DFT results

hexagonal ScZrTc₃Ru (P6₃mc, #186) was studied in DFT-r2SCAN, where its conventional cell volume equals 200.3 Å³ and its number of atoms in the cell equals 12.
Within DFT-PBEsol, La3Co2N6 (I4/mmm) is found to have a unit cell volume (Z = 2) of 280.2 Å³.
Ba3Ni4O12 (P-6m2) was studied in DFT-r2SCAN, where its volume of the conventional unit cell equals 264.3 Å³, its number of atoms in the cell equals 19 and its volume per atom equals 13.91 Å³.
tetragonal Ba₃Ti₂Te₆ (I4/mmm, #139) was studied in DFT-PBEsol, where its unit-cell volume equals 760.3 Å³ and its number of formula units Z equals 2.
NbSiC2 (Cm) was studied in MACE-MPA-0 (machine-learned potential), where its volume of the conventional unit cell equals 291.5 Å³, its number of atoms in the cell equals 24 and its volume per atom equals 12.15 Å³.
hexagonal Cu₃Ga (P6₃/mmc, #194) was studied in revTPSS, where its volume of the unit cell equals 95.52 Å³ and its number of atoms in the cell equals 8.
trigonal MgPb₂S₂Se (P3̄m1, #164) was studied in SevenNet-l3i5 (machine-learned potential), where its conventional cell volume (6 atoms) equals 149.1 Å³.
Within DFT-r2SCAN, tetragonal BaGdB₁₂ (P4/mmm, #123) is found to have a conventional cell volume of 145.9 Å³ and a number of atoms in the cell of 14.
Within DFT-HSE06, BP (I-43d) is found to have a unit-cell volume (Z = 12) of 273.4 Å³ and a volume per atom of 11.39 Å³.
Within r2SCAN+SOC, monoclinic AlAu (Cm, #8) is found to have a volume of the conventional unit cell (Z = 6) of 197.4 Å³.
trigonal MnFe (P3̄m1, #164) was studied in DFT-r2SCAN, where its volume of the conventional unit cell equals 61.40 Å³, its number of atoms in the cell equals 6 and its volume per atom equals 10.23 Å³.
orthorhombic Gd₄O₄Se₃ (Amm2, #38) was studied in DFT-r2SCAN, where its cell volume equals 410.5 Å³ and its number of atoms in the cell equals 22.
cubic Hg₃SnS₄ (Pm3̄m, #221) was studied in DFT (LDA), where its cell volume V (Z = 1) equals 161.6 Å³.
Within DFT-PBE, tetragonal Ce₃HfO₈ (P4/mmm, #123) is found to have a cell volume of 155.4 Å³ and a number of atoms in the cell of 12.
Within WC, rhombohedral PbCO₃ (R32, #155) is found to have a cell volume V (hexagonal axes, Z = 3) of 221.8 Å³ and a volume per atom of 14.78 Å³.
Within r2SCAN+rVV10, orthorhombic Ta₂₈AgTe₄Se₄ (Cmmm, #65) is found to have a unit cell volume (74 atoms) of 1489 Å³.